Computed values

Compound & Symmetry & Case & Method & Result \\
\hline
RbTlO2 & R-3m & - & r²SCAN+rVV10 & density 8.08 g/cm³; energy above competing phases -84 meV/atom; cohesive energy 3.41 eV/atom \\
Be2CoPt & Fm-3m & double counting: fixed, kelvin: 600 & PBEsol+DMFT at 600 K with a fixed double counting, paramagnetic & paramagnet's gap by DMFT 0.0 eV; mass enhancement by DMFT 1.4; electronic heat capacity coefficient γ by DMFT, per formula unit 3.7 mJ/(mol K²); paramagnet's largest lasting local moment along one axis by DMFT 0.2 μB; largest instantaneous local moment along one axis by DMFT 1.31 μB \\